Calculated properties

- Au2NiSn in R3m: r2SCAN volume of the conventional unit cell (hexagonal axes, Z = 3) 220.4 Å³, volume per atom 18.36 Å³